First-principles data

B2GeMo5 (I4/mcm, #140) | r²SCAN (remark: metallic, and in good metals electrons carry most of the heat) | electronic thermal conductivity by Wiedemann Franz at 300 K 18 W/(m K) | bulk over shear modulus 2.01 | longitudinal sound speed 6.98 km/s | transverse sound speed 3.81 km/s | mean sound speed 4.25 km/s | Debye temperature 540 K | minimum lattice thermal conductivity 1.5 W/(m K)
AlB2-type niobium diboride (P6/mmm, #191), calculated at 300 K | r²SCAN (remark: metallic, and in good metals electrons carry most of the heat; the lattice part leaves out scattering by electrons, so may be too high) | electronic thermal conductivity by Wiedemann Franz at 300 K 74 W/(m K) | lattice thermal conductivity 83 W/(m K) | isotopically pure lattice thermal conductivity 88 W/(m K) | lattice thermal conductivity in 100 nm grains 35 W/(m K) | lattice thermal diffusivity 28 mm²/s | isochoric heat capacity 2.93 MJ/(m³ K) | heat capacity weighted anharmonic linewidth percent of frequency 0.36 [lab value: thermal conductivity 16.7 W/(m K) (296 K)]
N5Zr8 (P-4m2, #115) | r²SCAN (remark: metallic, and in good metals electrons carry most of the heat) | electronic thermal conductivity by Wiedemann Franz at 300 K 13 W/(m K) | bulk over shear modulus 2.25 | longitudinal sound speed 6.71 km/s | transverse sound speed 3.55 km/s | mean sound speed 3.96 km/s | Debye temperature 479 K | minimum lattice thermal conductivity 1.3 W/(m K)
AlGaHf (Imma, #74) | r²SCAN (remark: metallic, and in good metals electrons carry most of the heat) | electronic thermal conductivity by Wiedemann Franz at 300 K 27 W/(m K) | bulk over shear modulus 1.34 | longitudinal sound speed 5.31 km/s | transverse sound speed 3.25 km/s | mean sound speed 3.59 km/s | Debye temperature 418 K | minimum lattice thermal conductivity 1.0 W/(m K)